Calculated properties

r2SCAN+U+rVV10 shifted to the HSE06 gap predicts that KVCl₄ (I4̄) has a refractive index at 589 nm (across c) of 1.77 and a refractive index at 589 nm (along c) of 1.75.

r2SCAN+SOC predicts that C18H12BrN5O (P-1) has a valence spin splitting of 0.00 meV, a valence spin splitting coefficient α of 0.00 eV Å, a conduction spin splitting of 0.00 meV and a conduction spin splitting coefficient α of 0.00 eV Å.

r2SCAN+rVV10 predicts that hexagonal WN(101̄0) deposited on orthorhombic SrZrO₃(010) (remark: this method failed a lab check: work of separation) has a work of separation of 1.72 J/m².

r2SCAN predicts that PrSbO₄ (P2₁/c) has a highest polar longitudinal frequency of 773 cm-1.

r2SCAN gives SrSb2SnO6 (R3) (+3% uniaxial strain along [0001]) (remark: doubtful; without LO-TO splitting) a highest zone-center phonon of 704 cm⁻¹.

r2SCAN gives SrLaAgTe3 (Pnma) a volume of 33.5 Å³ per atom.

r2SCAN gives WRu₆Al₅ (Cmmm) a permittivity at 633 nm (ε1) of 11 and a permittivity at 633 nm (ε2) of 13.

r2SCAN gives MgMnCu4Ga2 (P4/mmm) an electrons per atom (filled shells, Ga 4p) of 3.2 and a band centre from the Fermi level (filled shells, Ga 4p) of -3.61 eV.